{"formula": "HgCd3S4", "sg": "P-43m", "xc": "r2SCAN+rVV10", "unit cell volume [Å³]": 201.4, "number of formula units Z": 1}
{"formula": "MnCrCl4", "sg": "P21212", "xc": "r2SCAN+U", "unit cell volume (Z = 2) [Å³]": 273.4}
{"formula": "AlZnLa3S7", "sg": "P63", "xc": "hybrid DFT (HSE06)", "unit cell volume [Å³]": 557.0, "number of atoms in the cell": 24, "volume per atom [Å³]": 23.21}
{"formula": "LuHO", "sg": "P21/c", "xc": "DFT (r2SCAN)", "unit cell volume (12 atoms) [Å³]": 153.7}